DFT results

According to LDA, triclinic AgCuGa2SeSTe2 (P1, triclinic) has a maximum phonon frequency at Γ (simulation cell) of 320.1 1/cm.
According to PET-OMAD-S (machine-learned potential), tetragonal TiIrRhIn (I-4m2, tetragonal) (+1% equibiaxial strain in (001), other strain components zero) has a softest optical mode frequency at q = 0 (negative if unstable) of 131.6 1/cm.
According to evGW0@r2SCAN, orthorhombic BaSrZnF6 (Imm2, orthorhombic) has a calculated E_gap of 8.64 eV.
According to HSE06+SOC, holes in KNaS (Pnma) has a 600 K Seebeck coefficient when doped to 1e+18 carriers per cubic centimeter of 766 μV K⁻¹, a 600 K Seebeck coefficient when doped to 1e+19 carriers per cubic centimeter of 568 μV K⁻¹, a 600 K Seebeck coefficient when doped to 1e+20 carriers per cubic centimeter of 371 μV K⁻¹ and a 600 K Seebeck coefficient when doped to 1e+21 carriers per cubic centimeter of 188 μV K⁻¹.